Calculated properties

C12H15BrN2O2 (#11)
functional: r2SCAN+rVV10
N 2p electron count per atom (filled states): 2.8
mean energy of the filled nitrogen 2p states measured from the valence band edge: -5.56 eV
Br 4p electron count per atom (filled states): 4.9
mean energy of the filled bromine 4p states measured from the valence band edge: -2.63 eV

Rb2RuO2Cl4 (#139)
functional: vdW-DF-cx
atomic volume: 25 Å³ per atom

Mg2IrSn (P63/mmc)
functional: r²SCAN
atomic volume: 19 Å³ per atom

MgCr5S8 (#119), calculated at 300 K
functional: r²SCAN
cubic force at classical thermal amplitudes (% of harmonic): 16
four-phonon percentage of the total scattering rate of heat-carrying phonons: 4
percentage of lattice thermal conductivity from wave-like tunnelling: 2

Fe2CoGe (#123)
functional: RPA@PBEsol
remark: doubtful: it includes the strain energy of another functional's geometry
ΔH_f: -0.1 eV/atom

Pd3Pt2Sb (#65)
functional: r²SCAN
bare plasma frequency ω_pl: 4.56 eV
RMS Fermi velocity: 4.46 ×10⁵ m/s
electrical resistivity times electron MFP: 11.6 ×10⁻¹⁶ Ω m²
minimum unscreened plasma frequency: 4.23 eV
ω_p,max: 4.98 eV
ρ × λ (best axis): 10.4 ×10⁻¹⁶ Ω m²

MgZn6V12O24 (#1)
functional: r2SCAN+U
main component V_zz of the EFG tensor at Mg: -2.99 ×10²¹ V/m²
asymmetry parameter of the electric field gradient at Mg: 0.12
modulus of the magnesium nuclear quadrupole coupling e²Qq/h: 14.4 MHz
highest zero-field quadrupole resonance frequency of the Mg nuclei: 4.31 MHz

BaZn2(PO4)2 (#14)
functional: r²SCAN
elastic stiffness constant C46: -7.0 GPa

K2TlZn2F7 (#139)
functional: r2SCAN shifted to the HSE06 gap
n_o(589 nm): 1.63
n_c(589 nm): 1.62

NaAlP2S6 (#43), negative charge carriers (e⁻)
functional: r2SCAN + spin-orbit coupling
Seebeck coefficient α for a doping density of 1e+18/cm³ at 600 K: -616 μV/K
Seebeck coefficient α for a doping density of 1e+19/cm³ at 600 K: -418 μV/K
Seebeck coefficient α for a doping density of 1e+20/cm³ at 600 K: -225 μV/K
Seebeck coefficient α for a doping density of 1e+21/cm³ at 600 K: -61 μV/K

SbO(AsO4) (#19), Cl_O center, 4a position with (x, y, z) = (0.05, 0.5, 0.97)
functional: HSE
(+/−) CTL above the VBM: 2.85 eV
(+/−) CTL below the CBM: 1.12 eV

ThSiS (#139)
functional: r²SCAN
optical dielectric constant (real part, 633 nm): 8.1
ε_2 at 633 nm: 9.0

BaSrCu2S2F2 (#99)
functional: r²SCAN
remark: signs depend on the cell's orientation
ionic Pockels coefficient r13: 1.02 pm/V
ionic Pockels coefficient r33: -1.39 pm/V
ionic Pockels coefficient r51: -0.29 pm/V

scandium tantalate (#30), p-type carriers
functional: r2SCAN + spin-orbit coupling
Seebeck coefficient α for a doping density of 1e+18/cm³ at 600 K: 838 μV/K
Seebeck coefficient α for a doping density of 1e+19/cm³ at 600 K: 640 μV/K
Seebeck coefficient α for a doping density of 1e+20/cm³ at 600 K: 442 μV/K
Seebeck coefficient α for a doping density of 1e+21/cm³ at 600 K: 248 μV/K

La4C2Se (#166)
functional: r2SCAN+rVV10
La 5d electron count per atom (filled states): 2.0
La 4f electron count per atom (filled states): 0.2
normalized first moment of the occupied La 4f projected density of states about E_F: -1.84 eV
C 2p electron count per atom (filled states): 3.2
normalized first moment of the occupied C 2p projected density of states about E_F: -1.57 eV
Se 4p electron count per atom (filled states): 4.5

Cu2HgGeTeS2Se (#8)
functional: r²SCAN
mean separation ⟨d⟩ between sulfur and its 4 closest neighbors: 2.392 Å
mean separation ⟨d⟩ between tellurium and its 4 closest neighbors: 2.614 Å

Na2Li3FeO4 (#58)
functional: HSE
calculated minimum direct energy gap: 4.32 eV

Mg2HgBeTe4 (#156)
functional: HSE06+BSE
median energy of optical excitations: 4.450 eV

amorphous As–Se–S (8 at.% As, 87 at.% Se and 5 at.% S)
functional: r2SCAN+rVV10
remark: a learned potential made the glass
density: 4.128 g/cm^3
Young's modulus of elasticity: 11.5 GPa
mean number of nearest neighbours: 2.08
mean bond length ⟨d⟩: 2.358 Å
formation energy per atom (E_form): 0.0691 eV/atom

La10Bi3Te3 (#189)
functional: r2SCAN+rVV10
remark: metallic, and in good metals electrons carry most of the heat
bulk modulus divided by modulus of rigidity: 1.94
P-wave velocity V_P: 3.56 km/s
transverse speed of sound: 1.97 km/s
average sound velocity: 2.19 km/s
Debye temperature: 204 K
minimum lattice thermal conductivity κ_min: 0.41 W/(m K)

As2SO6 (P21212), Cr on As's site
functional: r2SCAN+rVV10 with HSE06 band edges
(2+/+) CTL below the CBM: 5.48 eV
(+/0) CTL above the VBM: 0.97 eV
(+/0) CTL below the CBM: 4.82 eV
(0/−) CTL above the VBM: 3.50 eV
(0/−) CTL below the CBM: 2.29 eV

Cd3ZnTe4 (P-43m), interstitial H
functional: r2SCAN+rVV10 with HSE06 band edges
(+/−) CTL above the VBM: 1.02 eV
(+/−) CTL below the CBM: 0.69 eV

MnPd14Au (#123)
functional: r²SCAN
DOS at the Fermi level: 1.11 per eV per atom

SrCdOSe (#186), with the lattice vectors of BaCdOSe
functional: GGA-PBEsol
calculated lowest direct bandgap: 1.252 eV